Task: estimate the r²SCAN+U result for triclinic Cu2NiV3(PO4)6 (P1, #1).
Answer: pressure coefficient of the band gap dE_g/dP 11.9 meV/GPa, theoretical hydrostatic deformation potential of the gap (dE_g/dlnV) -1.56 eV, theoretical change in the smallest direct energy gap per unit volumetric strain -1.71 eV, log-log slope of magnetic moment versus volume 0.19 and bulk modulus (K) 131 GPa

Task: estimate the r²SCAN+U result for monoclinic Sr2YMoO6 (P2_1/c, #14).
Answer: 46 component of the elastic stiffness tensor in Voigt notation -1.5 GPa

Q: What does Boltzmann equation in r²SCAN+rVV10 give for rhombohedral Fe(OH)F (R3m, #160) (temperature: 300) (remark: without scattering by spins)?
A: The BTE-calculated mean phonon thermal conductivity κ_ph at room temperature using the r²SCAN functional is 4.40 W/mK, the lowest directional κ_L at room temperature (r2SCAN+vdW) is 3.97 W/mK and the ratio of maximum to minimum directional lattice thermal conductivity at room temperature from the Boltzmann transport equation with the r2SCAN functional is 1.17.

Q: What does r²SCAN give for tetragonal ordered Mg0.9375Zn0.0625O (P4/mmm, #123)?
A: The Zn-site V_zz is 0.094 ×10²¹ V/m², the EFG asymmetry (Zn) is 0.00, the size of the Zn NMR quadrupolar coupling C_Q is 0.276 MHz and the maximum zinc nuclear quadrupole resonance (NQR) frequency is 0.083 MHz.

Q: What does HISS give for D019 MoIr3 (+1.5% biaxial strain in the (0001) plane)?
A: The DOS within ~0.2 eV of E_F is 0.402 states/eV per atom, the E_strain is 16.27 meV/atom and the ⟨σ_∥⟩ (tension positive) is 11.76 GPa.

Q: What does r²SCAN give for hexagonal Sc6Sn2Si (P-62m, #189)?
A: The closest Sc–Si contact distance is 2.74 angstrom and the closest Sc–Sn contact distance is 2.95 angstrom.

Q: What does r²SCAN give for monoclinic Sc8Ni2Pt (C2/m, #12)?
A: The total spin moment (SOC included) is 0.62 μB per formula unit.

Task: estimate the r²SCAN with spin–orbit coupling result for orthorhombic NaAlF4 (Cmcm, #63).
Answer: valence-band spin splitting 0.00 meV, spin-splitting coefficient α_VB 0.00 eV Å, SOC-induced conduction-band spin splitting 0.00 meV and linear spin-splitting coefficient of the conduction band 0.00 eV Å

Task: estimate the r²SCAN+rVV10 shifted to the HSE06 gap result for C12H26Cl4N2O2Pt (P-1).
Answer: n (λ = 589 nm, E at 31° to c) 1.69, refractive index at 589 nm in a direction 36° from the a axis 1.73 and index of refraction at 589 nm along a principal axis tilted 40° from b 1.77

Q: What does GGA-PBEsol give for Si4GeSn3 (P2) (+2.4% uniaxial strain along [001], other dimensions held)?
A: The lowest optical-branch frequency at the BZ center (negative for an imaginary mode) is 51.95 cm^-1.

Task: estimate the r²SCAN result for PtAu (Cmmm).
Answer: free-carrier plasma frequency 7.51 eV, Fermi-surface rms average of v_F 8.19 ×10⁵ m/s, product of resistivity and mean free path 7.65 ×10⁻¹⁶ Ω m², lowest free-carrier plasma energy 6.94 eV, plasma frequency along the direction where it is highest 8.05 eV and electrical resistivity times electron mean free path (ρ·λ) for transport along the best axis 6.54 ×10⁻¹⁶ Ω m²

Q: What does r²SCAN+rVV10 give for Fm-3m HfC(100) on I4/mmm Rb2HgO2(001) (remark: this method failed a lab check: work of separation)?
A: The W_sep is 0.29 J/m².

Task: estimate the r²SCAN result for trigonal ordered In0.5Al0.5N (P3m1, #156) (at 5 GPa).
Answer: relative volume change -2.776 %

Q: What does r²SCAN+rVV10 give for the NbAs (001) (I4_1md)/CuBSe2 (110) (I-42d) interface?
A: The smallest cross-interface atomic separation is 2.32 angstrom.

Q: What does revPBE+D3 give for bixbyite In2O3?
A: The static dielectric constant κ is 11.5.

Q: What does HSE give for trigonal SnReS4 (P3m1, #156)?
A: The DOS within ~0.2 eV of E_F is 0.179 states/eV per atom.

Q: What does PET-OMat-S (machine-learned potential) give for orthorhombic ordered Ta0.75Nb0.25W1.5Mo0.5 (Immm, #71)?
A: The lowest optical-branch frequency at the BZ center (negative for an imaginary mode) is 122.2 cm^-1.

Task: estimate the HSE result for the B(i) defect in a-O71.43Ta28.57 (mean over sites) (remark: this method failed its lab check; a learned potential made the glass).
Answer: (3+/2+) charge transition level above the VBM 4.21 eV, (3+/2+) charge transition level below the CBM 0.67 eV, (2+/1+) charge transition level above the VBM 4.08 eV, (2+/1+) charge transition level below the CBM 0.80 eV, (3+/1+) charge transition level above the VBM 4.15 eV and (3+/1+) charge transition level below the CBM 0.74 eV

Q: What does PBE+U give for cubic CaNi3Sn4O12 (Im-3, #204)?
A: The magnetic moment is 0.30 Bohr magnetons per atom.

Task: estimate the SG4 result for tetragonal CsBrF (I4/mmm, #139).
Answer: average volume per atom 30.8 Å³ per atom

Task: estimate the r²SCAN+U result for monoclinic MnCrF4 (P2_1/c, #14).
Answer: mean Bader charge on manganese atoms 1.67 e, mean Bader charge on chromium atoms 1.61 e and mean Bader charge on fluorine atoms -0.82 e

Task: estimate the HSE result for Mg on Nd's site in TlNdS2 (R-3m) (remark: 4f levels left out).
Answer: (0/1-) charge transition level above the VBM 0.00 eV and (0/1-) charge transition level below the CBM 2.16 eV

Task: estimate the PET-OMat-S (machine-learned potential) result for Y3Hg2Ga (P4/mmm).
Answer: elastic stiffness constant C44 41.01 GPa, ν_H 0.308, polycrystalline longitudinal elastic wave velocity v_l 3.482 km s⁻¹, transverse sound velocity v_t of the polycrystalline aggregate 1.834 km s⁻¹ and elastic Debye temperature θ_D 209.2 K

Q: What does r²SCAN give for NaPmS2 (R-3m)?
A: The closest Pm–S contact distance is 2.83 angstrom and the closest Na–S contact distance is 2.95 angstrom.